rhombohedral Sr4PdO6 (space group R-3c)
functional: HSE06
computed band gap: 3.3 eV

KCO2N6 (space group P-1)
functional: r²SCAN
splitting of the top two valence bands: 0.35 eV

FeCoB2 (space group Amm2), (100) surface, ending in FeB over CoB
functional: r²SCAN
work function φ: 4.8 eV

monoclinic Sr4Pt2Bi5 (space group P2/m)
functional: r2SCAN+rVV10
volume per atom: 31 Å3/atom

tetragonal CaCuZnGa2 (space group I-4m2)
functional: r²SCAN
lightness (L*): 80
CIE a*: 0.00
b* (CIELAB color): 10
chroma C*: 10

hexagonal LaH3O3 (space group P63/m), (0001) surface, 5.7 Å film
functional: HISS
computed band gap: 6.2 eV

trigonal zinc orthosilicate (Zn2SiO4) (space group P-3m1)
functional: r²SCAN
remark: doubtful: two programs disagree under PBEsol
wavenumber of the lowest-lying optical phonon at the Brillouin zone centre (negative if imaginary): 21.70 cm⁻¹

monoclinic CdZn2Te3 (space group Cc)
functional: SevenNet-l3i5+D3(BJ) (machine-learned potential)
volume per atom: 30 Å3/atom